Calculated properties

formula & symmetry & functional & result \\
\hline
V5GaSi2 & I4/mcm & DFT-r2SCAN & mean atoms-in-molecules (AIM) basin volume for V 11.4 Å³; mean atoms-in-molecules (AIM) basin volume for Ga 17.2 Å³; mean atoms-in-molecules (AIM) basin volume for Si 16.1 Å³ \\
Fe2 Ir1 Nb1 & P4/mmm, tetragonal & DFT-r2SCAN & mean atoms-in-molecules (AIM) basin volume for Nb 12.6 Å³; mean atoms-in-molecules (AIM) basin volume for Fe 11.5 Å³; mean atoms-in-molecules (AIM) basin volume for Ir 19.3 Å³ \\
B1 Ir2 Zn1 & Cmcm, orthorhombic & DFT-r2SCAN & mean atoms-in-molecules (AIM) basin volume for Ir 16.3 Å³; mean atoms-in-molecules (AIM) basin volume for Zn 10.1 Å³; mean atoms-in-molecules (AIM) basin volume for B 5.9 Å³ \\
Ag5 Ba2 In5 & Amm2, orthorhombic & DFT-r2SCAN & mean atoms-in-molecules (AIM) basin volume for Ba 30.6 Å³; mean atoms-in-molecules (AIM) basin volume for Ag 25.8 Å³; mean atoms-in-molecules (AIM) basin volume for In 24.8 Å³ \\
ordered Sr0.8Ca0.2F2 & I4/m, tetragonal & DFT-r2SCAN & mean atoms-in-molecules (AIM) basin volume for Sr 16.2 Å³; mean atoms-in-molecules (AIM) basin volume for Ca 11.8 Å³; mean atoms-in-molecules (AIM) basin volume for F 15.5 Å³ \\
ScTiAl4 & F-43m & DFT-r2SCAN & mean atoms-in-molecules (AIM) basin volume for Sc 12.2 Å³; mean atoms-in-molecules (AIM) basin volume for Ti 14.8 Å³; mean atoms-in-molecules (AIM) basin volume for Al 18.7 Å³ \\
Ag2 Au1 F1 & P4/mmm, tetragonal & DFT-r2SCAN & mean atoms-in-molecules (AIM) basin volume for Ag 15.7 Å³; mean atoms-in-molecules (AIM) basin volume for Au 18.8 Å³; mean atoms-in-molecules (AIM) basin volume for F 11.0 Å³ \\
CH3NH3InI3 & Pm, monoclinic & r²SCAN+rVV10 & mean atoms-in-molecules (AIM) basin volume for N 13.2 Å³; mean atoms-in-molecules (AIM) basin volume for H 5.3 Å³; mean atoms-in-molecules (AIM) basin volume for In 21.8 Å³; mean atoms-in-molecules (AIM) basin volume for C 10.3 Å³; mean atoms-in-molecules (AIM) basin volume for I 49.4 Å³ \\